First-principles data

With vdW-DF-cx, we obtain for trigonal CdZnSSe (P3m1, #156) a volume of the unit cell of 94.26 Å³ and a number of formula units Z of 1.